Computed values

[PET-OMat-S+D3(BJ) (machine-learned potential)] Cd3Hg2S4Te in R3m, #160: lowest optical phonon at the zone centre (negative if imaginary) = 15.40 cm⁻¹